First-principles data

formula & space group & theory & result \\
\hline
C16H14ClNO3S & P1 & r²SCAN+rVV10 & 2p-projected electron count per N site in the occupied bands 3.6; mean energy of the filled nitrogen 2p states measured from the valence band edge -3.95 eV; 3p-projected electron count per S site in the occupied bands 3.8; mean energy of the filled sulfur 3p states measured from the valence band edge -3.73 eV; 3p-projected electron count per Cl site in the occupied bands 5.1; mean energy of the filled chlorine 3p states measured from the valence band edge -3.62 eV \\
Rb$_4$OCl & C2/c & r²SCAN+rVV10 & 4p-projected electron count per Rb site in the occupied bands 6.0; occupied Rb 4p band centre relative to E$_F$ -12.70 eV; 2p-projected electron count per O site in the occupied bands 5.3; occupied O 2p band centre relative to E$_F$ -1.63 eV; 3p-projected electron count per Cl site in the occupied bands 5.7; occupied Cl 3p band centre relative to E$_F$ -5.05 eV \\
Sr$_2$MnO$_3$S & P4/nmm & DFT (r2SCAN) & 3d-projected electron count per Mn site in the occupied bands 4.9; occupied Mn 3d band centre relative to E$_F$ -3.62 eV; 2p-projected electron count per O site in the occupied bands 5.1; occupied O 2p band centre relative to E$_F$ -2.86 eV; 3p-projected electron count per S site in the occupied bands 5.1; occupied S 3p band centre relative to E$_F$ -1.22 eV \\
Rb$_4$NaCr$_3$Br$_{12}$ & Im$\bar{3}$m & r²SCAN+U+rVV10 & 4p-projected electron count per Rb site in the occupied bands 6.0; occupied Rb 4p band centre relative to E$_F$ -10.73 eV; 3d-projected electron count per Cr site in the occupied bands 4.6; occupied Cr 3d band centre relative to E$_F$ -2.68 eV; 4p-projected electron count per Br site in the occupied bands 5.6; occupied Br 4p band centre relative to E$_F$ -2.94 eV \\
Y$_2$Cu$_2$Al$_3$ & C2/m & DFT (r2SCAN) & 4d-projected electron count per Y site in the occupied bands 2.2; occupied Y 4d band centre relative to E$_F$ -1.94 eV; 3d-projected electron count per Cu site in the occupied bands 9.7; occupied Cu 3d band centre relative to E$_F$ -3.66 eV; 3p-projected electron count per Al site in the occupied bands 2.5; occupied Al 3p band centre relative to E$_F$ -2.86 eV \\
SrVO2(SeO3)F & Pbca & DFT (r2SCAN) & 2p-projected electron count per F site in the occupied bands 5.7; mean energy of the filled fluorine 2p states measured from the valence band edge -3.07 eV \\
Ca2PuTiN4 & P2/m & DFT (r2SCAN) & 2p-projected electron count per N site in the occupied bands 4.2; occupied N 2p band centre relative to E$_F$ -3.08 eV \\
Y$_4$Ga$_{12}$Sn & Im$\bar{3}$m & DFT (r2SCAN) & 4d-projected electron count per Y site in the occupied bands 2.2; occupied Y 4d band centre relative to E$_F$ -2.65 eV; 4s-projected electron count per Ga site in the occupied bands 1.1; occupied Ga 4s band centre relative to E$_F$ -6.31 eV; 4p-projected electron count per Ga site in the occupied bands 2.1; occupied Ga 4p band centre relative to E$_F$ -3.66 eV \\
Ca$_2$In$_3$Sn$_4$ & C2/m & DFT (r2SCAN) & 5s-projected electron count per In site in the occupied bands 1.5; occupied In 5s band centre relative to E$_F$ -4.67 eV; 5p-projected electron count per In site in the occupied bands 1.9; occupied In 5p band centre relative to E$_F$ -3.20 eV; 5s-projected electron count per Sn site in the occupied bands 1.6; occupied Sn 5s band centre relative to E$_F$ -6.85 eV \\
Sr$_3$CrN$_3$ & P6$_3$/m & DFT (r2SCAN) & 3d-projected electron count per Cr site in the occupied bands 4.5; occupied Cr 3d band centre relative to E$_F$ -3.95 eV; 2p-projected electron count per N site in the occupied bands 4.4; occupied N 2p band centre relative to E$_F$ -3.97 eV \\
MgCoRuSn & F-43m & DFT (r2SCAN) & 3d-projected electron count per Co site in the occupied bands 8.0; occupied Co 3d band centre relative to E$_F$ -1.68 eV; 4d-projected electron count per Ru site in the occupied bands 7.9; occupied Ru 4d band centre relative to E$_F$ -1.90 eV; 5s-projected electron count per Sn site in the occupied bands 1.4; occupied Sn 5s band centre relative to E$_F$ -8.44 eV \\
Pb(PF$_6$)Br & P1 & DFT (r2SCAN) & 6s-projected electron count per Pb site in the occupied bands 2.0; mean energy of the filled lead 6s states measured from the valence band edge -5.96 eV; 6p-projected electron count per Pb site in the occupied bands 0.8; mean energy of the filled lead 6p states measured from the valence band edge -2.49 eV; 3p-projected electron count per P site in the occupied bands 0.8; mean energy of the filled phosphorus 3p states measured from the valence band edge -7.37 eV \\
orthorhombic Tb$_2$TiO$_5$ & - & DFT (r2SCAN) & 5d-projected electron count per Tb site in the occupied bands 1.2; mean energy of the filled terbium 5d states measured from the valence band edge -2.38 eV; 3d-projected electron count per Ti site in the occupied bands 2.0; mean energy of the filled titanium 3d states measured from the valence band edge -2.95 eV; 2p-projected electron count per O site in the occupied bands 4.9; mean energy of the filled oxygen 2p states measured from the valence band edge -1.87 eV \\
Cs$_2$Pa$_3$PuO$_{12}$ & R$\bar{3}$m & DFT (r2SCAN) & 5p-projected electron count per Cs site in the occupied bands 5.9; mean energy of the filled cesium 5p states measured from the valence band edge -6.91 eV; 6d-projected electron count per Pa site in the occupied bands 1.5; mean energy of the filled protactinium 6d states measured from the valence band edge -2.82 eV; 5f-projected electron count per Pa site in the occupied bands 1.5; mean energy of the filled protactinium 5f states measured from the valence band edge -1.56 eV \\
CsInO2 & Pna21 & DFT (r2SCAN) & 5p-projected electron count per Cs site in the occupied bands 5.9; mean energy of the filled cesium 5p states measured from the valence band edge -6.92 eV; 5s-projected electron count per In site in the occupied bands 0.6; mean energy of the filled indium 5s states measured from the valence band edge -3.98 eV; 5p-projected electron count per In site in the occupied bands 0.9; mean energy of the filled indium 5p states measured from the valence band edge -2.37 eV \\
Ca$_4$Ga$_3$Sn & Pmm2 & DFT (r2SCAN) & 5p-projected electron count per Sn site in the occupied bands 3.7; occupied Sn 5p band centre relative to E$_F$ -1.93 eV \\
Tl$_2$PbHg$_2$Se$_4$ & C2/m & r²SCAN+rVV10 & 5d-projected electron count per Hg site in the occupied bands 9.9; mean energy of the filled mercury 5d states measured from the valence band edge -7.04 eV; 4p-projected electron count per Se site in the occupied bands 4.7; mean energy of the filled selenium 4p states measured from the valence band edge -2.26 eV \\
ScZrIn$_2$ & Cmmm & DFT (r2SCAN) & 3d-projected electron count per Sc site in the occupied bands 1.9; occupied Sc 3d band centre relative to E$_F$ -1.48 eV; 4d-projected electron count per Zr site in the occupied bands 3.2; occupied Zr 4d band centre relative to E$_F$ -1.57 eV; 5s-projected electron count per In site in the occupied bands 1.1; occupied In 5s band centre relative to E$_F$ -6.06 eV \\
CaZn$_3$Si$_2$ & C2/m & DFT (r2SCAN) & 3d-projected electron count per Zn site in the occupied bands 10; occupied Zn 3d band centre relative to E$_F$ -8.17 eV; 3p-projected electron count per Si site in the occupied bands 4.0; occupied Si 3p band centre relative to E$_F$ -3.62 eV \\
Mg3NiPt2In3 & P-62m & DFT (r2SCAN) & 3d-projected electron count per Ni site in the occupied bands 9.0; occupied Ni 3d band centre relative to E$_F$ -1.76 eV; 5d-projected electron count per Pt site in the occupied bands 9.3; occupied Pt 5d band centre relative to E$_F$ -3.17 eV; 5s-projected electron count per In site in the occupied bands 1.3; occupied In 5s band centre relative to E$_F$ -5.90 eV \\
lithium iron(III) diphosphate (LiFeP$_2$O$_7$) & C2 & r²SCAN+U & 3d-projected electron count per Fe site in the occupied bands 5.6; mean energy of the filled iron 3d states measured from the valence band edge -5.66 eV; 3p-projected electron count per P site in the occupied bands 1.1; mean energy of the filled phosphorus 3p states measured from the valence band edge -5.44 eV; 2p-projected electron count per O site in the occupied bands 5.1; mean energy of the filled oxygen 2p states measured from the valence band edge -2.95 eV \\
La$_2$Rh$_4$ZnSn$_3$ & P$\bar{4}$m2 & DFT (r2SCAN) & 5d-projected electron count per La site in the occupied bands 2.0; occupied La 5d band centre relative to E$_F$ -2.44 eV; 4f-projected electron count per La site in the occupied bands 0.2; occupied La 4f band centre relative to E$_F$ -1.70 eV; 4d-projected electron count per Rh site in the occupied bands 8.5; occupied Rh 4d band centre relative to E$_F$ -2.41 eV \\
CuZn$_7$ & P$\bar{6}$m2 & DFT (r2SCAN) & 3d-projected electron count per Cu site in the occupied bands 9.8; occupied Cu 3d band centre relative to E$_F$ -3.60 eV; 3d-projected electron count per Zn site in the occupied bands 10; occupied Zn 3d band centre relative to E$_F$ -8.12 eV \\
Sr$_2$IrAu$_3$Sn$_4$ & P$\bar{4}$m2 & DFT (r2SCAN) & 5d-projected electron count per Ir site in the occupied bands 8.4; occupied Ir 5d band centre relative to E$_F$ -2.24 eV; 5d-projected electron count per Au site in the occupied bands 9.7; occupied Au 5d band centre relative to E$_F$ -5.20 eV; 5s-projected electron count per Sn site in the occupied bands 1.6; occupied Sn 5s band centre relative to E$_F$ -7.65 eV \\